BiSe [Fm-3m] / PBE+D3(BJ) / conventional cell volume (8 atoms) 224.4 Å³ / volume per atom 28.05 Å³
TaW [Imma] / EAM (force field) / conventional cell volume 134.7 Å³ / number of formula units Z 4
In3BP4 [P-43m] / MS2 / conventional cell volume (8 atoms) 170.7 Å³
chalcopyrite AgAlTe<sub>2</sub> / DFT (r2SCAN) / conventional cell volume 491.5 Å³ / number of atoms in the cell 16
KLuO<sub>2</sub> [P6<sub>3</sub>/mmc] / DFT (r2SCAN) / conventional cell volume (Z = 2) 122.4 Å³
HfZrSe<sub>4</sub> [P-3m1] / optB88-vdW / conventional cell volume 153.9 Å³ / number of atoms in the cell 6
beta-PbO2 [P42/mnm] / hybrid DFT (HSE06) / conventional cell volume 83.22 Å³ / number of formula units Z 2
AsSbSe2Te [R3m] / SevenNet-0+D3(BJ) (machine-learned potential) / conventional cell volume (hexagonal axes, 15 atoms) 387.1 Å³
TmCoP [Pnma] / DFT-PBE / conventional cell volume 183.8 Å³ / number of atoms in the cell 12
4H-SiC [P63mc] / DFT-PBE / conventional cell volume (8 atoms) 84.37 Å³
Ir$_{2}$TaSc [Pm, #6] / r2SCAN+SOC / conventional cell volume 65.71 Å³ / number of atoms in the cell 4
KFe2As2 [I4/mmm] / SevenNet-l3i5 (machine-learned potential) / conventional cell volume (Z = 2) 200.4 Å³
2H delafossite AgAlO<sub>2</sub> / DFT-PBE / conventional cell volume (8 atoms) 91.36 Å³
InGa<sub>3</sub>Sb<sub>4</sub> [P-4m2] / DFT-PBEsol / conventional cell volume 240.7 Å³ / number of formula units Z 1 / volume per atom 30.08 Å³
LaScIn<sub>2</sub>N<sub>4</sub> [C2/m] / DFT-PBEsol / conventional cell volume (Z = 2) 218.2 Å³ / volume per atom 13.63 Å³
Sr<sub>4</sub>BaS<sub>5</sub> [I4/mmm] / SOGGA11 / conventional cell volume 591.7 Å³ / number of formula units Z 2